cubic As1 Pd1 V6 in Pm3̄, no. 200 | r2SCAN meta-GGA | electrons per atom (filled shells, V 3d) 4.0 | band centre from the Fermi level (filled shells, V 3d) -1.65 eV | electrons per atom (filled shells, Pd 4d) 9.0 | band centre from the Fermi level (filled shells, Pd 4d) -4.46 eV | electrons per atom (filled shells, As 4s) 1.5 | band centre from the Fermi level (filled shells, As 4s) -12.65 eV
EuI2 in Pbca | r2SCAN+rVV10 | mean on site force constant (Eu) 57 N/m | mean on site force constant (I) 45 N/m
monoclinic Ge2 Hf1 O8 Zr1 in Cm, no. 8 | HSE06+BSE | binding energy of the lowest direct exciton 0.967 eV | energy of the lowest bright exciton 5.115 eV | refractive index at 589 nm with excitons 2.010
tetragonal B4 Cr1 Fe1 Nb4 in P4/m, no. 83 | RPA@PBEsol (remark: doubtful: it includes the strain energy of another functional's geometry) | energy of formation -0.68 eV/atom
orthorhombic P1 Zn1 in Pbca, no. 61 | r2SCAN meta-GGA | bulk modulus 86 GPa
trigonal Co9 Cr2 Fe1 N3 in P3̄m1, no. 164 | SevenNet-l3i5 (machine-learned potential) | bulk modulus 170 GPa
orthorhombic Ba3 Gd3 Na1 O20 Si6 in Ama2, no. 40 | r2SCAN shifted to the HSE06 gap | onset of direct absorption at 1 per μm 6.61 eV | calculated onset above band gap 0.22 eV | onset of direct absorption at 10 per μm 7.76 eV | direct absorption at 589 nm 0.00 per μm | efficiency of an ideal solar cell 0.5 μm thick by direct absorption 0.0 %
orthorhombic Cu4 Ge4 Mg3 in Immm, no. 71 | r2SCAN meta-GGA | states at the Fermi level per eV per atom of its element (Cu 3d) 0.13 | states at the Fermi level per eV per atom of its element (Ge 4s) 0.036 | states at the Fermi level per eV per atom of its element (Ge 4p) 0.50
CaAg2Zn10 in Fmmm | r2SCAN meta-GGA | energy of formation -0.11 eV/atom
CoO(100) deposited on monoclinic Ga₂O₃(100) | r2SCAN+rVV10 | work of separation 2.06 J/m² | shortest distance across 2.00 Å | interface dipole -0.572 eV
L10 VPt(110) surface, 17.0 Å film | HSE06 hybrid DFT | density of states within about 0.2 eV of the Fermi level 0.638 states/eV per atom
orthorhombic Ag1 Ga1 S1 Se1 in I2₁2₁2₁, no. 24, Se monovacancy | HSE06 hybrid DFT | transition level above valence band (+2/0) 0.78 eV | transition level below conduction band (+2/0) 1.09 eV | transition level above valence band (0/-1) 1.51 eV | transition level below conduction band (0/-1) 0.35 eV | transition level above valence band (-1/-2) 1.82 eV | transition level below conduction band (-1/-2) 0.04 eV
CeZrF7 in P21 | r2SCAN+U | energy above hull 28 meV/atom | density 3.92 g/cm³
a-C₃₃Si₆₇ (density 2.352 g/cm³) | r2SCAN+rVV10 (remark: a learned potential made the glass; this method failed its lab check; its conductivities tend to be low) | Allen-Feldman thermal conductivity (100 K) 0.376 W/(m K) | Allen-Feldman thermal conductivity (150 K) 0.545 W/(m K) | Allen-Feldman thermal conductivity (200 K) 0.652 W/(m K) | Allen-Feldman thermal conductivity (250 K) 0.720 W/(m K) | Allen-Feldman thermal conductivity (400 K) 0.815 W/(m K) | Allen-Feldman thermal conductivity (500 K) 0.842 W/(m K)
tetragonal Be1 H2 in I4̄2d, no. 122 | r2SCAN meta-GGA | energy of formation -0.09 eV/atom; vs expt.: Be1 H2 (phase not stated): formation enthalpy = -4.6 kcal/mol (298.15 K)
orthorhombic Ge2 Rh4 Sc1 in Pnma, no. 62 | r2SCAN meta-GGA | states at the Fermi level per eV per atom of its element (Sc 3d) 0.26 | states at the Fermi level per eV per atom of its element (Rh 4d) 0.50 | states at the Fermi level per eV per atom of its element (Ge 4s) 0.021 | states at the Fermi level per eV per atom of its element (Ge 4p) 0.16
rhombohedral Cd2 O6 Pa1 V1 in R3, no. 146 | r2SCAN meta-GGA | mean spins with what they induce (V) 2 μB
h-BN in P6₃/mmc, no. 194, Mg dopant on a B site paired with a Be dopant on a B site | HSE06 hybrid DFT (remark: Be_B–Mg_B(+2) can rearrange into a lower defect) | net spin moment (charge +2) 2 μB
tetragonal Au2 La4 N1 in I4/mmm, no. 139 | r2SCAN meta-GGA | permittivity at 633 nm (ε1) -2.0 | permittivity at 633 nm (ε2) 18
rhombohedral Al2 C3 Zr5 in R3̄m, no. 166 | DFT-LDA | volume 15.8 Å³/atom
monoclinic Ag3 La1 P2 S8 in C2/c, no. 15 | r2SCAN meta-GGA | hole mass (at 11° from the normal to the bc plane) 3.9 m_e | hole mass (at 11° from c) 4.6 m_e | hole mass (along b) 14 m_e
amorphous As20S40Se40 | r2SCAN+rVV10 (remark: a learned potential made the glass) | harmonic heat capacity (100 K) 0.263 J/(g K) | harmonic heat capacity (150 K) 0.321 J/(g K) | harmonic heat capacity (200 K) 0.355 J/(g K) | harmonic heat capacity (250 K) 0.375 J/(g K) | harmonic heat capacity (300 K) 0.387 J/(g K) | harmonic heat capacity (400 K) 0.400 J/(g K)
monoclinic Mg1 Te4 V2 in C2/m, no. 12 | HSE06 hybrid DFT | net moment 0.57 μB/atom
amorphous Al76Ta24 oxide | r2SCAN+rVV10 (remark: a learned potential made the glass) | density 4.848 g/cm³ | Young's modulus 142.290 GPa | mean coordination of the cations 4.880 | mean bond length 1.858 Å | formation energy -3.155 eV/atom
CaPtAl6 in P4/mmm | r2SCAN meta-GGA | volume 19.4 Å³/atom
Ba2AsSe4 in P21/m | r2SCAN+rVV10 | electrons per atom (filled shells, Ba 5p) 6.0 | band centre from the Fermi level (filled shells, Ba 5p) -13.25 eV | electrons per atom (filled shells, As 4s) 1.7 | band centre from the Fermi level (filled shells, As 4s) -11.88 eV | electrons per atom (filled shells, As 4p) 2.9 | electrons per atom (filled shells, Se 4p) 4.9
orthorhombic Dy2 S4 Zn1 in Pnma, no. 62 | r2SCAN meta-GGA | mean longitudinal polar phonon 36 meV
orthorhombic Ga2 Ir1 O6 in Pnnm, no. 58 | r2SCAN meta-GGA | net moment 0.00 μB/atom
monoclinic Bi1 La6 Sb2 Se3 in C2/m, no. 12 | r2SCAN+rVV10 | shear modulus 35.6 GPa | Young's modulus 90.1 GPa | Poisson ratio 0.27 | density 6.66 g/cm³ | hydrostatic bulk modulus 64.5 GPa | universal anisotropy index 1.9
tetragonal Hf1 Pt6 Rh1 in P4/mmm, no. 123 | r2SCAN meta-GGA | field gradient's asymmetry (Hf) 0.00 | field gradient Vzz (Rh) 2.41 ×10²¹ V/m² | field gradient's asymmetry (Rh) 0.00
monoclinic S8 V5 in C2/m, no. 12 | G0W0@HSE06 | least direct gap within one spin by G0W0 from HSE06 1.07 eV | splitting of the conduction edge between the spins by G0W0 from HSE06 0.00 eV | band gap by G0W0 from HSE06 0.95 eV | splitting of the valence edge between the spins by G0W0 from HSE06 0.00 eV
rhombohedral Fe1 Te6 Ti3 in R3̄, no. 148 | r2SCAN meta-GGA | magnetisation 0.091 T | spin polarisation at Fermi level -83 %